DFT results

DFT (r2SCAN) run on kalininite (Cr2ZnS4) finished: total spin moment per formula unit = 6.00 μB
r2SCAN+D4 run on HfGeTe [P4/nmm, tetragonal] finished: total spin moment per formula unit = 0.00 μB
DFT (r2SCAN) run on Cr2Ba3O8 [R-3m, rhombohedral] (remark: the magnetic order is undecided) finished: total spin moment per formula unit = 2.00 μB
r2SCAN+rVV10 run on Cd2SbP2Br [C2/c, monoclinic] finished: total spin moment per formula unit = 0.00 μB